First-principles data

crystal	symmetry	system	theory	remark	result	experiment
intermetallic YAu₄Zn₃	R-3m	-	r²SCAN	-	energy above hull (E_hull) 45 meV per atom; cohesive energy of the solid 3.24 eV per atom; DOS at the Fermi level 0.37 per eV per atom; band-structure Sommerfeld coefficient γ_band 6.96 mJ/(mol K²); density 12.38 g/cm³; E_form (SOC) -0.469 eV per atom	-
Co5Ni3	I-4m2	-	PBEsol+DMFT	-	γel 152.16 mJ/(mol K²)	-
NaBO₂	R-3c	-	r²SCAN	-	S_vib at 50 K 4.8 J/(mol K); S_vib at 100 K 19.6 J/(mol K); S_vib at 200 K 49.2 J/(mol K); S_vib at 298 K 72.4 J/(mol K); S_vib at 600 K 124.4 J/(mol K); S_vib at 1000 K 169.6 J/(mol K)	standard entropy = 73.5 J/(mol K) (298 K)
ordered Ga₀.₅Al₀.₅Sb	I-42d	-	r2SCAN+rVV10	-	equilibrium volume at room temperature 29.00 Å³/atom; density ρ at room temperature 4.87 g/cm³; static bulk modulus B0 57 GPa; bulk modulus B at 0 K 56 GPa; bulk modulus B at room temperature 55 GPa; constant-pressure heat capacity at room temperature 46.6 J/(mol K)	-
Pd₂Al₃ with 2 of 12 Al atoms replaced by Zn	-	-	r²SCAN	-	volume change relative to the constituent elements 3.32 %; formation energy relative to the pure elements -0.7444 eV/atom; formation energy relative to competing phases 0.0340 eV/atom	-
Ca2Cu3	Cmce	-	r²SCAN	-	energy above hull (E_hull) 10 meV per atom; cohesive energy of the solid 3.27 eV per atom; DOS at the Fermi level 0.48 per eV per atom; band-structure Sommerfeld coefficient γ_band 5.65 mJ/(mol K²); density 4.54 g/cm³	-
thorium protactinium oxide ThPa₃O₈	R-3m	-	r²SCAN	-	energy above hull (E_hull) 14 meV per atom; cohesive energy of the solid 7.89 eV per atom; DOS at the Fermi level 0.44 per eV per atom; band-structure Sommerfeld coefficient γ_band 12.6 mJ/(mol K²); density 10.49 g/cm³; E_form (SOC) -3.924 eV per atom	-
amorphous Hf54Sc25Zr21 oxide	-	-	r2SCAN+rVV10	a learned potential made the glass	vibrational entropy at room temperature 2.33 k_B per atom; zero-point vibrational energy (ZPVE) 67.9 meV per atom	-
intermetallic HfVGa	P4/nmm	-	PBEsol+DMFT	-	γel 7.884 mJ/(mol K²)	-
VPt4Ge3	I4/mmm	on the lattice of VRu4Ge3	PBEsol+DMFT	-	γel 66.488 mJ/(mol K²)	-
Sn4P3	R-3m	-	r²SCAN	-	density ρ at room temperature 5.68 g/cm³; static bulk modulus B0 53 GPa; bulk modulus B at 0 K 52 GPa; bulk modulus B at room temperature 49 GPa; constant-pressure heat capacity at room temperature 172.2 J/(mol K); mass-specific heat capacity at room temperature 0.303 J/(g K)	density = 5.87 g/cm³ (As3Sn4 type, X-ray diffraction)
magnesium telluride MgTe	R3m	-	r2SCAN+rVV10	-	S_vib at 50 K 14.2 J/(mol K); S_vib at 100 K 31.6 J/(mol K); S_vib at 200 K 58.2 J/(mol K); S_vib at 298 K 76.2 J/(mol K); S_vib at 600 K 110.0 J/(mol K); S_vib at 1000 K 135.2 J/(mol K)	MgTe (hexagonal, P63mc): standard entropy = 74.5 J/(mol K) (298 K)
strontium copper ruthenium germanide SrCuRuGe₂	I-4m2	-	PBEsol+DMFT	-	γel 9.460 mJ/(mol K²)	-
nickel aluminum silicide Ni₂AlSi₃	C222₁	-	r²SCAN	-	energy above hull (E_hull) 59 meV per atom; cohesive energy of the solid 4.90 eV per atom; DOS at the Fermi level 0.16 per eV per atom; band-structure Sommerfeld coefficient γ_band 2.28 mJ/(mol K²); density 4.90 g/cm³	-
ZnFeSnO4	Imma	-	r²SCAN	-	energy above hull (E_hull) 71 meV per atom; cohesive energy of the solid 4.58 eV per atom; DOS at the Fermi level 0.18 per eV per atom; band-structure Sommerfeld coefficient γ_band 2.94 mJ/(mol K²); density 6.15 g/cm³; E_form (SOC) -1.606 eV per atom	-
C40 TaSi2	P6222	-	r2SCAN, quasi-harmonic to first order, at constant pressure, with the electrons' part, if any	-	heat capacity at constant pressure at room temperature (r2SCAN) 66.6 J/(mol K)	heat capacity = 70.95 J/(mol K) (300 K, sample contains 1.30 wt% C)
amorphous Si58B42 oxynitride with 47% N	-	-	r2SCAN+rVV10	a learned potential made the glass	vibrational entropy at room temperature 1.32 k_B per atom; zero-point vibrational energy (ZPVE) 119 meV per atom	-
intermetallic Sr₂Cu₂Ga₃	C2/m	-	r²SCAN	-	energy above hull (E_hull) 97 meV per atom; cohesive energy of the solid 3.16 eV per atom; DOS at the Fermi level 0.38 per eV per atom; band-structure Sommerfeld coefficient γ_band 6.23 mJ/(mol K²); density 5.77 g/cm³	-
magnesium manganese fluoride MgMnF₄	P2₁/c	-	r2SCAN+U	-	S_vib at 50 K 7.2 J/(mol K); S_vib at 100 K 31.8 J/(mol K); S_vib at 200 K 88.2 J/(mol K); S_vib at 298 K 135.0 J/(mol K); S_vib at 600 K 230.4 J/(mol K); S_vib at 1000 K 304.8 J/(mol K)	-
strontium gold arsenide Sr₂Au₃As	Fmmm	-	r²SCAN	-	energy above hull (E_hull) 36 meV per atom; cohesive energy of the solid 3.68 eV per atom; DOS at the Fermi level 0.31 per eV per atom; band-structure Sommerfeld coefficient γ_band 4.44 mJ/(mol K²); density 9.25 g/cm³; E_form (SOC) -0.890 eV per atom	-
CuAl2-type FeSn₂	-	-	r2SCAN, harmonic	-	first phonon band gap edge ratio from r2SCAN (upper/lower, 1 when there is no gap) 1; zero-point energy EZP from r2SCAN phonons 24.7 meV per atom; r2SCAN vibrational entropy at 298 K 114.3 J/(mol K)	-
intermetallic Ti₆HfAl	P-6m2	under biaxial strain of +0.5% in the (0001) plane	PBEsol+DMFT	-	γel 21.848 mJ/(mol K²)	-
LaFe₂PN	Cmcm	-	PBEsol+DMFT	-	γel 13.255 mJ/(mol K²)	-
intermetallic Mo₃CoPt₂Ni₂	Pmmm	-	PBEsol+DMFT	-	γel 27.208 mJ/(mol K²)	-
La2Au3Ge5	Ibam	-	r²SCAN	-	energy above hull (E_hull) 66 meV per atom; cohesive energy of the solid 4.30 eV per atom; DOS at the Fermi level 0.29 per eV per atom; band-structure Sommerfeld coefficient γ_band 6.9 mJ/(mol K²); density 9.62 g/cm³; E_form (SOC) -0.568 eV per atom	-
VCo6Ge	P4/mmm	-1% biaxial strain in the (001) plane	PBEsol+DMFT	-	γel 55.720 mJ/(mol K²)	-
Mg3GaN	Pm-3m	-	r²SCAN	-	lowest optical-branch frequency at the BZ center (negative for an imaginary mode) 162.2 cm⁻¹; average linear CTE at room temperature 13.15 ×10⁻⁶ K⁻¹; thermodynamic Grüneisen parameter γth at room temperature 1.389; heat capacity at room temperature under constant pressure 110.20 J/(mol K); entropy S at T = 298.15 K 124.20 J/(mol K)	-
intermetallic LaYRhPt	Amm2	-	r²SCAN	-	energy above hull (E_hull) 34 meV per atom; cohesive energy of the solid 5.84 eV per atom; DOS at the Fermi level 0.54 per eV per atom; band-structure Sommerfeld coefficient γ_band 5.08 mJ/(mol K²); density 9.50 g/cm³; E_form (SOC) -1.027 eV per atom	-
palladium gold telluride Pd₈AuTe₂	C2/m	-	r²SCAN	-	energy above hull (E_hull) 9 meV per atom; cohesive energy of the solid 3.92 eV per atom; DOS at the Fermi level 0.47 per eV per atom; band-structure Sommerfeld coefficient γ_band 12.1 mJ/(mol K²); density 11.65 g/cm³; E_form (SOC) -0.212 eV per atom	-
AgCo8	I4/mmm	-	PBEsol+DMFT	-	γel 156.87 mJ/(mol K²)	-
SrCo₃(CO₃)₄	R3	-	r2SCAN+U	-	Cv(50 K) 56 J/(mol K); Cv(100 K) 150 J/(mol K); Cv(200 K) 256 J/(mol K); Cv(298 K) 314 J/(mol K); Cv(600 K) 414 J/(mol K); Cv(1000 K) 460 J/(mol K)	-
Y₆Te₃SeS₂	C2/m	-	r2SCAN+rVV10	-	energy above hull (E_hull) 38 meV per atom; cohesive energy of the solid 5.44 eV per atom; DOS at the Fermi level 0.30 per eV per atom; band-structure Sommerfeld coefficient γ_band 8.6 mJ/(mol K²); density 5.80 g/cm³; E_form (SOC) -1.895 eV per atom	-